Calculated properties

crystal & space group & system & functional & remark & result \\
\hline
NdMnOTe2 & C2/m & - & DFT-PBEsol & - & density of electronic states g(E) within roughly 0.2 eV on either side of the Fermi level 1.063 states/eV per atom; spin polarization near the Fermi level 64.76 %; highest spin moment of any atom 3.727 μB \\
orthorhombic BeSiN2 & Pna21 & (010) surface & r²SCAN+rVV10 & - & γ$_{surf}$ 2.81 J m-2 \\
Sc$_{2}$VRu$_{3}$ & Cmmm & - & DFT-r2SCAN & metallic, and in good metals electrons carry most of the heat & bulk-to-shear modulus ratio 2.11; v$_{l}$ 6.11 km/s; v$_{t}$ 3.29 km/s; Debye sound velocity v$_{D}$ 3.68 km/s; Debye temp. 441 K; lower limit of lattice thermal conductivity 1.1 W m⁻¹ K⁻¹ \\
Na3Tb2DyTe6 & C2/m & - & r²SCAN+rVV10 & 4f levels left out & ΔE$_{hull}$ 0.0 meV/atom; ρ 5.85 g/cm3; formation energy with SOC -1.558 eV per atom \\
FeHfCl$_{6}$ & C2/c & - & r²SCAN+U+rVV10 & - & hole mass along the a-axis 6.8 m_0 \\
Ca$_{5}$AgO$_{6}$ & C2/m & - & r²SCAN shifted to the HSE06 gap & - & calculated excess of the optical onset over the energy gap 0.04 eV; direct absorption edge (α = 10 μm⁻¹) 1.94 eV; linear absorption coefficient (direct transitions, 589 nm) 1.5 per μm; limiting efficiency of a 0.5-micrometre-thick solar cell based on the direct absorption spectrum 20.7 % \\
Zr$_{2}$Ti$_{2}$CN$_{3}$ & R3m & - & PBEsol+DMFT & - & largest screened d-shell local moment in the paramagnetic phase 0.114 μB; largest instantaneous d-shell magnetic moment 1.441 μB; quasi-particle mass in units of the bare band mass 1.105 \\
Nb$_{2}$Sn$_{3}$S$_{6}$Se$_{4}$ & Cm & two-dimensional (2D) nanosheet, 2 ML & r²SCAN+D3(BJ) & - & cleavage energy E$_{cl}$ 0.34 J m-2 \\